crystal, space group, theory, Drude plasma frequency [eV]
Sc8N7 (scandium nitride), Fm-3m, "r²SCAN, from the optical spectrum", 2.86
Ti4GeC3, P63/mmc, "r²SCAN, from the optical spectrum", 3.83
V4Co2N (vanadium cobalt nitride), Fd-3m, "r²SCAN, from the optical spectrum", 2.11
Pr4GaGe3, Pmm2, "r²SCAN, from the optical spectrum", 2.84